Computed values

| formula | symmetry | functional | mean bond length at the O site for 4-fold coordination [Å] | mean bond length at the S site for 4-fold coordination [Å] |
|---|---|---|---|---|
| Pb4SO3 | #6 | rVV10 | 2.523 | 2.686 |